Calculated properties

We ran r²SCAN+U+rVV10 on Tl₂VBr₄F₂ (space group I4/mmm, #139) and found that its mean spins with what they induce (V) is 1 μB.

When LiMgMoF₆ (space group P3̄1c, #163) is calculated with r²SCAN+U, the magnetic moment is 0.00 μB/atom.

When V₆W₂Al (space group C2/m, #12) is calculated with r²SCAN, the states at the Fermi level per eV per atom of its element (V 3d) is 1.06, the states at the Fermi level per eV per atom of its element (W 5d) is 0.54 and the states at the Fermi level per eV per atom of its element (Al 3p) is 0.39.

When the cubic LuPd(110)/cubic LiBr(110) interface, lattice match 2 is calculated with r²SCAN+rVV10 with HSE06 band edges (remark: this method failed a lab check: a barrier's change between two metals on one substrate), the electron barrier is 2.12 eV and the hole barrier is 4.01 eV.

When Zr₂Au (space group C2/m, #12) is calculated with r²SCAN, the reflectance (450 nm) is 53 %, the reflectance (550 nm) is 54 %, the reflectance (633 nm) is 57 % and the reflectance (650 nm) is 58 %.

We ran r²SCAN+rVV10 on SbAs₃Te₆ (space group Cm, #8) and found that its density is 6.07 g/cm³, its energy above competing phases is 12 meV/atom and its cohesive energy is 2.73 eV/atom.

We ran HSE06 + SOC on holes in K2CuNbSe4 (space group Fddd) and found that its Seebeck coefficient at 600 K (doping 1e+18 per cm³) is 725 μV/K, its Seebeck coefficient at 600 K (doping 1e+19 per cm³) is 527 μV/K, its Seebeck coefficient at 600 K (doping 1e+20 per cm³) is 330 μV/K and its Seebeck coefficient at 600 K (doping 1e+21 per cm³) is 153 μV/K.

We ran SCAN+rVV10 on Sr₃Hf₂S₇ (space group I4/mmm, #139) and found that its calculated band gap is 0.80 eV.

We ran r²SCAN + SOC on Rb3P6N11 (space group P4132) and found that its valence spin splitting is 0.00 meV and its conduction spin splitting is 0.00 meV.

When Y₆MnAl₂ (space group P6̄2m, #189) is calculated with r²SCAN, the resistivity times mean free path along worst axis is 106 ×10⁻¹⁶ Ω m² and the spin polarisation of current is -6 %.

When the (101̄) surface plane of brannerite-type manganese(II) metavanadate (top layer O, then O and VO, from the bulk band edges) is calculated with r²SCAN+U, the surface electron affinity is 5.08 eV.

When Zn₀.₅₁In₀.₃₄Si₀.₁₅O₁.₃₂ glass is calculated with r²SCAN (remark: a learned potential made the glass), the static dielectric constant is 12.150.

We ran r²SCAN on Nb₄Rh₅Ga (space group Pmmm, #47) and found that its interband ε2 (0.5 eV) is 86, its interband ε2 (0.75 eV) is 63, its interband ε2 (1 eV) is 38, its interband ε2 (1.25 eV) is 28, its interband ε2 (1.5 eV) is 29 and its interband ε2 (2 eV) is 30.

We ran r²SCAN on ZrHfCrSe (space group Amm2, #38) (1 + 1 superlattice) (remark: doubtful: a missing or small moment may come from starting with too little spin, or none) and found that its mean distance from Cr to its 10 nearest neighbours is 2.871 Å.

We ran r²SCAN on TaCoRhIr (space group Pmmm, #47) and found that its bulk modulus is 265 GPa.

When SrMgTiPt2 (space group I-4m2) is calculated with r²SCAN, the states at Fermi level with spin-orbit coupling is 0.73 per eV per atom.

When Zr₄AlC₂ (space group Cmcm, #63) is calculated with r²SCAN, the formation energy is -0.73 eV/atom.

When MgNi₄P₂ (space group R3̄m, #166) is calculated with r²SCAN, the mean interband ε2 from 800 to 2500 nm is 27.

When elpasolite Cs2KScCl6 (space group Fm-3m) is calculated with r²SCAN+rVV10, the bulk over shear modulus is 2.08, the longitudinal sound speed is 3.56 km/s, the transverse sound speed is 1.93 km/s, the mean sound speed is 2.15 km/s, the Debye temperature is 203 K and the minimum lattice thermal conductivity is 0.41 W/(m K).

We ran rMS-RPBEl on In₄AlNSb₄ (space group R3m, #160) and found that its density of states within about 0.2 eV of the Fermi level is 0.158 states/eV per atom.

We ran r²SCAN on Ni₆Au₂NS (space group R3̄m, #166) and found that its electrons per atom (filled shells, S 3p) is 4.5 and its band centre from the Fermi level (filled shells, S 3p) is -6.83 eV.

When C16H14CaO8 (space group C2/c) is calculated with r²SCAN+rVV10, the field gradient Vzz (Ca) is 0.80 ×10²¹ V/m², the field gradient's asymmetry (Ca) is 0.59, the quadrupole coupling size (Ca) is 0.791 MHz and the highest NQR line (Ca) is 0.163 MHz.

When Te₀.₄Ge₀.₃₂Se₀.₂₈ glass is calculated with r²SCAN+rVV10 (remark: a learned potential made the glass), the density is 4.93 g/cm³.

We ran r²SCAN on Ca₂ZnAsP (space group Cmc2₁, #36) (remark: signs depend on the cell's orientation) and found that its ions' part of the Pockels coefficient (r23) is 0.91 pm/V, its ions' part of the Pockels coefficient (r33) is 0.01 pm/V, its ions' part of the Pockels coefficient (r13) is 0.60 pm/V, its ions' part of the Pockels coefficient (r51) is -0.08 pm/V and its ions' part of the Pockels coefficient (r42) is -0.23 pm/V.